- Sr2Ta2O7 in Fd-3m: PBE0 net moment per formula unit 0.00 μB
- BaAs2O6 in P-31m: r²SCAN net moment per formula unit 0.00 μB
- SiB<sub>2</sub>CS<sub>2</sub> in R-3m, rhombohedral: r2SCAN+rVV10 net moment per formula unit 0.00 μB
- CaMg<sub>7</sub>O<sub>8</sub> in Fm-3m, cubic: r²SCAN net moment per formula unit 0.00 μB
- Sc<sub>3</sub>CoNi<sub>2</sub>Sb<sub>3</sub> in I-4m2, tetragonal: r²SCAN net moment per formula unit 0.52 μB
- orthorhombic ytterbium manganite: r2SCAN+U (remark: the magnetic order is undecided) net moment per formula unit 3.0 μB
- barium indium niobate in Fm-3m, cubic: r²SCAN net moment per formula unit 0.00 μB
- CaSc5 in Cm: r²SCAN net moment per formula unit 0.00 μB
- Y4GeTe3 in Cmmm: r2SCAN+rVV10 net moment per formula unit 0.00 μB
- LiPuNb<sub>2</sub>N<sub>4</sub> in P2/m, monoclinic: r²SCAN net moment per formula unit 0.00 μB
- ScMoTcOs in F-43m: r²SCAN net moment per formula unit 0.00 μB
- Mo2O5(SO4) in P-1: HSE06+D3 net moment per formula unit 0.00 μB
- V5Si3 in P63/mcm: GGA-PBEsol net moment per formula unit 0.00 μB
- Hg<sub>3</sub>O<sub>2</sub> in P-1, triclinic: rev-vdW-DF2 net moment per formula unit 0.00 μB
- ScFe<sub>2</sub> in Fd-3m, cubic: GGA-PBE net moment per formula unit 2.69 μB
- Fr3Mn2I8 in R-3m: r2SCAN+U+rVV10 net moment per formula unit 9.00 μB
- Ti<sub>4</sub>BeBi<sub>2</sub> in I4/mcm, tetragonal: r²SCAN (remark: the magnetic order is undecided) net moment per formula unit 3.80 μB
- Ir<sub>2</sub>Ga<sub>5</sub> in C2/c, monoclinic: r²SCAN net moment per formula unit 0.00 μB
- ErNiIn<sub>2</sub> in Cmcm, orthorhombic: r²SCAN (remark: 4f moments left out) net moment per formula unit 0.00 μB
- Hf<sub>2</sub>OsRh in P4/mmm, tetragonal: r²SCAN net moment per formula unit 0.00 μB
- K<sub>2</sub>YbNb<sub>6</sub>Cl<sub>18</sub> in R-3, rhombohedral: r²SCAN net moment per formula unit 0.00 μB
- RhBi in P4/nmm, tetragonal: r²SCAN net moment per formula unit 0.00 μB
- A-site-ordered perovskite YCu3Mn4O12 in Im-3: r²SCAN net moment per formula unit 10.0 μB
- WFe<sub>2</sub>Ni in I-4m2, tetragonal: PBEsol+SOC net moment per formula unit 2.80 μB